orthorhombic Sn₂Al₂Ba₃ (Immm, #71) / PBEsol with spin–orbit coupling / energy of the highest-frequency phonon mode: 46 meV
tetragonal In₅Hf₂ (P4/mbm, #127) / DFT (r2SCAN) / energy of the highest-frequency phonon mode: 22 meV
tetragonal RhNiAs (P4/nmm, #129) / DFT (r2SCAN) / energy of the highest-frequency phonon mode: 40 meV
cubic SnLa₃O (Pm3̄m, #221) / DFT (r2SCAN) / energy of the highest-frequency phonon mode: 43 meV